First-principles data

formula, space group, theory, remark, result
Dy₂CdO₂(BH₄)₂Br₂, P-3, r2SCAN+rVV10, -, volume of the unit cell (Z = 1) 210.3 Å³
ScGaN2, Cm, DFT (LDA), -, volume of the unit cell 288.6 Å³; number of formula units Z 6
Ru₂PtAl₄, R-3m, DFT-PBEsol, -, volume of the unit cell (hexagonal axes) 309.1 Å³; number of formula units Z 3
γ-iron, -, DFT-PBEsol, -, volume of the unit cell 40.24 Å³; number of atoms in the cell 4; volume per atom 10.06 Å³
PtZnF6, R-3, PET-OMat-S+D3(BJ) (machine-learned potential), -, "volume of the unit cell (hexagonal axes, 24 atoms) 302.9 Å³"
Cs₃RbTe₂, P-4m2, PET-MAD-S 1.6 (machine-learned potential), -, volume of the unit cell 345.2 Å³; number of formula units Z 1
VCr2CoRh4, I4/mmm, DFT-PBEsol, doubtful, volume of the unit cell 200.7 Å³; number of formula units Z 2
BaSb₂, I4₁/amd, MACE-MPA-0 (machine-learned potential), -, volume of the unit cell 403.2 Å³; number of formula units Z 4
IrAu, Pm-3m, DFT-r2SCAN, -, volume of the unit cell 31.99 Å³; number of atoms in the cell 2
Ti₄MoCu₃, P4mm, rMS-RPBEl, -, volume of the unit cell 117.8 Å³; number of atoms in the cell 8
antiferrodistortive strontium titanate, -, rigid-ion Morse (force field), doubtful, volume of the unit cell 241.4 Å³; number of atoms in the cell 20; volume per atom 12.07 Å³
protoenstatite (magnesium metasilicate), -, DFT (LDA), -, volume of the unit cell (Z = 8) 419.2 Å³
WTaSi₄, Pmma, DFT (LDA), -, volume of the unit cell 167.5 Å³; number of atoms in the cell 12
Rh₂Zn, Immm, DFT-r2SCAN, -, volume of the unit cell (Z = 2) 82.08 Å³
Cd₂SSe, Pmm2, DFT-r2SCAN, -, volume of the unit cell 324.8 Å³; number of formula units Z 3
beta-HgS, F-43m, DFT-PBEsol, -, volume of the unit cell (8 atoms) 203.8 Å³
K₂TeBr₂Cl₄, I4/m, r2SCAN+rVV10, -, volume of the unit cell 532.1 Å³; number of atoms in the cell 18
Pd₂Al, Pnma, DFT-r2SCAN, -, volume of the unit cell (Z = 4) 173.5 Å³
SrBi₂O₄, C2/m, DFT-HSE06, -, volume of the unit cell (28 atoms) 565.0 Å³; volume per atom 20.18 Å³
orthorhombic perovskite HoGaO₃, -, DFT-r2SCAN, -, volume of the unit cell 216.8 Å³; number of formula units Z 4
CsCrO₂, R-3m, r2SCAN+U, -, "volume of the unit cell (hexagonal axes, 12 atoms) 174.7 Å³"
AlCu, P-6m2, DFT-r2SCAN, -, volume of the unit cell (Z = 1) 26.52 Å³; volume per atom 13.26 Å³
ScSiGe, Cmcm, PET-MAD-S 1.6 (machine-learned potential), -, volume of the unit cell 211.1 Å³; number of formula units Z 4; volume per atom 17.60 Å³
Y₈As₃I₈, R-3m, r2SCAN+rVV10, -, "volume of the unit cell (hexagonal axes, Z = 3) 1858 Å³; volume per atom 32.60 Å³"
Mg₂AsP₇, P1, DFT-PBEsol, -, volume of the unit cell 197.7 Å³; number of formula units Z 1; volume per atom 19.77 Å³
SnSiO₄, Pnc2, MACE-MPA-0 (machine-learned potential), -, volume of the unit cell 122.1 Å³; number of formula units Z 2
Al₂CS, P-4m2, MACE-MPA-0 (machine-learned potential), -, volume of the unit cell 61.21 Å³; number of atoms in the cell 4; volume per atom 15.30 Å³
WN (tungsten mononitride), P6₃/mmc, DFT-PBE, -, volume of the unit cell 40.41 Å³; number of formula units Z 2
CSe2, P-3m1, r2SCAN+rVV10, -, volume of the unit cell 50.48 Å³; number of atoms in the cell 3
Ga₂NP, P3m1, DFT-r2SCAN, -, volume of the unit cell 62.40 Å³; number of formula units Z 1
In₂GaSb₃, P3m1, PET-OMat-S+D3(BJ) (machine-learned potential), -, volume of the unit cell 197.9 Å³; number of formula units Z 1; volume per atom 32.98 Å³
CoBe₃Al₂, P6₃/mmc, DFT-r2SCAN, -, volume of the unit cell 123.8 Å³; number of formula units Z 2